DFT results

Q: What does HSE give for the Te_Si defect in a-O0.6667Si0.3333 (arithmetic mean over sites) (remark: this method failed its lab check; a learned potential made the glass; HSE06 spreads holes too much in silica)?
A: The defect U_eff, charge state +1 is 0.97 eV and the defect U_eff, charge state 0 is 4.66 eV.

Task: estimate the r2SCAN+SOC result for Ni (Fm-3m).
Answer: orbital magnetic moment of nickel with spins along the a axis 0.044 μB

Task: estimate the r2SCAN+rVV10 result for amorphous As27Si23Se50 (remark: a learned potential made the glass).
Answer: high-frequency dielectric constant ε_∞ 6.05 and static relative permittivity 7.91

Task: estimate the r2SCAN+rVV10 result for Ca2Ba2SbAsO (I4mm).
Answer: magnitude of C_Q(Sb) 33.6 MHz, highest nuclear quadrupole resonance frequency of antimony 10.1 MHz, As-site V_zz 0.65 ×10²¹ V/m², electric field gradient asymmetry η at the arsenic nucleus 0.00, magnitude of C_Q(As) 4.87 MHz and highest nuclear quadrupole resonance frequency of arsenic 2.44 MHz

Q: What does r²SCAN give for V2CAs MAX phase?
A: The unscreened Drude plasma frequency ħω_p is 4.08 eV, the lowest bare plasma energy over all polarisations is 3.71 eV, the plasmonic quality factor −ε_1/ε_2 at 633 nm is 0.11, the fraction of incident sunlight absorbed by an opaque specimen is 43 %, the light transmittance τ_v of a 10 nm layer is 28 % and the ⟨ε_2^inter⟩ (800–2500 nm) is 44.

Q: What does r²SCAN give for In3Pt4Sr2Sb (P-4m2)?
A: The computed energy gap including spin-orbit interaction is 0.00 eV.

Task: estimate the BLYP result for Sn4Ir4MgLi (Pmm2).
Answer: DOS near E_F (about ±0.2 eV) 0.428 states/eV per atom

Task: estimate the HSE result for Sn7Ge6PbSi2 (Pm).
Answer: E_form 0.12 eV per atom